{"compound": "Li7Cu4Si4", "space_group": "#215", "method": "r2SCAN", "ΔEf [eV/atom]": -0.21}